Computed values

* Sc2V2O7 (space group P-1): r2SCAN+U and HSE06 wavenumber of the highest-lying longitudinal polar phonon 893 cm⁻¹
* TaBaF7 (space group No. 205): r²SCAN wavenumber of the highest-lying longitudinal polar phonon 651 cm⁻¹
* Tm2BaS4 (space group No. 62): r2SCAN and r2SCAN+rVV10 wavenumber of the highest-lying longitudinal polar phonon 337 cm⁻¹
* VMgO3 (space group No. 63): r2SCAN+U and HSE06 wavenumber of the highest-lying longitudinal polar phonon 1084 cm⁻¹
* In2BaO4 (space group No. 62): r²SCAN wavenumber of the highest-lying longitudinal polar phonon 553 cm⁻¹
* AuAgF5 (space group No. 2): r2SCAN and HSE06 wavenumber of the highest-lying longitudinal polar phonon 650 cm⁻¹
* orthorhombic AlFeO3: r2SCAN+U and HSE06 wavenumber of the highest-lying longitudinal polar phonon 859 cm⁻¹
* LiSiBO4 (space group No. 82): r²SCAN wavenumber of the highest-lying longitudinal polar phonon 1182 cm⁻¹